Computed values

| Compound | Theory | Remark | Result |
|---|---|---|---|
| Pnma SrZrO3(010) on C2/c V2Se9(110) | r²SCAN+rVV10 | - | W_sep 0.741 J/m2; shortest nearest-neighbor distance across the interface 1.76 angstrom; interface dipole Δ -0.959 eV |
| cubic Pt(100)/cubic BaZrO3(100) interface | r²SCAN+rVV10 | this method failed a lab check: work of separation | W_sep 1.67 J/m2 |